DFT results

ZnSnO3 (Amm2, no. 38); rigid-ion Morse (force field); min. optical phonon freq. at Γ (imag. as negative): -56.91 cm-1
CsRbTe2 (Pmc21); DFT-PBEsol; effective mass of electrons: 0.88 m₀
Ag5BiSe4 (Immm, no. 71); r²SCAN+SOC (remark: The undoped crystal's own electrons and holes change the coefficient by 10 μV/K or more up to 10¹⁹ per cm³ at 300 K, up to 10²⁰ at 600 K and up to 10²⁰ at 900 K, and the second set's often at heavier doping and lower temperature too. Those values, of which some even have their sign reversed, hang on the gap, and on giving electrons and holes the same relaxation time. r2SCAN usually makes a gap too narrow. HSE06 gives these bands a gap of 0.43 eV); intrinsic Seebeck coefficient at 300 K with DOS scattering: -131 μV K⁻¹; intrinsic Seebeck coefficient at 600 K with DOS scattering: -93 μV K⁻¹; intrinsic Seebeck coefficient at 900 K with DOS scattering: -64 μV K⁻¹
V2O5(001) [P21/m] covered by HgCdTe2(100) [P-4m2] [zincblende (110)]; r²SCAN+rVV10; work of separation: 0.48 J/m^2; shortest interfacial contact distance: 2.33 Å; interface dipole potential step ΔV: -2.14 eV